MoIn2O4 [#15] by DFT (PBE) → net magnetic moment 0.00 μB per formula unit